DFT results

Formula; Space group; Theory; Result
Cs2TaBr2Cl2I2; Fmmm; HSE12s; "cell volume V 1401 Å³; number of formula units Z 4"
GaInO3; No. 146; MACE-MPA-0 (machine-learned potential); "unit cell volume (hexagonal axes, 30 atoms) 358.9 Å³; volume per atom 11.96 Å³"
TiWCu2Ge4; No. 99; PET-OMat-S (machine-learned potential); volume of the unit cell (Z = 1) 119.7 Å³
SiC (carborundum); No. 166; DFT-PBEsol; volume of the unit cell (hexagonal axes, Z = 6) 132.7 Å³
TaHf2N3; No. 187; PET-MAD-S 1.6 (machine-learned potential); "cell volume V 68.11 Å³; number of formula units Z 1"
WGeSi; No. 12; DFT-r2SCAN; cell volume (12 atoms) 170.8 Å³
Cd3HgS4; Amm2; MS2; "volume of the unit cell 409.5 Å³; number of atoms in the cell 16"
Rh2PdAl; P4/mmm; DFT-HSE06; "conventional cell volume 55.11 Å³; number of formula units Z 1"
Sr3BiAs; No. 59; r2SCAN+rVV10; "volume of the unit cell 358.9 Å³; number of atoms in the cell 10"
InS (indium(II) sulfide); No. 61; DFT-r2SCAN; "cell volume V 418.7 Å³; number of atoms in the cell 16; volume per atom 26.17 Å³"
B4N2PSb; No. 8; GFN1-xTB (tight binding); unit cell volume (Z = 2) 173.5 Å³
hexagonal Fe3Ge; -; PET-OMat-S (machine-learned potential); "unit cell volume 95.57 Å³; number of atoms in the cell 8"
BaCoFe6O11; No. 166; r2SCAN+U; "unit cell volume (hexagonal axes) 1311 Å³; number of formula units Z 6; volume per atom 11.50 Å³"
InAuPdSn; No. 156; MACE-MPA-0 (machine-learned potential); "volume of the conventional unit cell 87.98 Å³; number of atoms in the cell 4"
Mg2V2O7; C2/m; DFT-PBEsol; "cell volume (Z = 2) 265.0 Å³; volume per atom 12.04 Å³"
Sb3Se2; R-3m; r2SCAN+rVV10; "unit cell volume (hexagonal axes, 15 atoms) 415.7 Å³; volume per atom 27.71 Å³"
Ag2TlBiCl6; No. 146; MACE-MPA-0 (machine-learned potential); unit cell volume (hexagonal axes, 30 atoms) 895.3 Å³
Ge2HfTiO6; No. 225; MACE-MPA-0 (machine-learned potential); "cell volume 510.8 Å³; number of atoms in the cell 40"
Mg2ZnSi2; No. 13; PET-OMAD-S (machine-learned potential); unit cell volume (Z = 2) 185.3 Å³
Ag5PS4Cl2; No. 38; DFT-r2SCAN; "unit cell volume 516.9 Å³; number of formula units Z 2"
Sc2ZrO4; Cmcm; DFT-r2SCAN; "volume of the conventional unit cell 318.9 Å³; number of atoms in the cell 28"
perovskite LiNiH3; -; DFT-r2SCAN; "unit cell volume (5 atoms) 33.30 Å³; volume per atom 6.660 Å³"
Ga2CrTe4; No. 164; r2SCAN+rVV10; "conventional cell volume (7 atoms) 206.3 Å³; volume per atom 29.47 Å³"
Pb2HfTiO6; No. 123; DFT-PBEsol; "conventional cell volume 129.5 Å³; number of atoms in the cell 10"